Simulation summary

| Crystal | Space group | Theory | Result |
|---|---|---|---|
| SrP8N14 | Cmcm, No. 63 | r2SCAN | S_vib(50 K) 12 J/(mol K); S_vib(100 K) 46 J/(mol K); S_vib(200 K) 147 J/(mol K); S_vib(298 K) 251 J/(mol K); S_vib(600 K) 527 J/(mol K); S_vib(1000 K) 782 J/(mol K) |
| MnZnMgO4 | Imma, No. 74 | r²SCAN+U | heat capacity Cv at 50 K 9.8 J/(mol K); heat capacity Cv at 100 K 37.1 J/(mol K); heat capacity Cv at 200 K 93.1 J/(mol K); heat capacity Cv at 298 K 126.0 J/(mol K); heat capacity Cv at 600 K 159.6 J/(mol K); heat capacity Cv at 1000 K 168.7 J/(mol K) |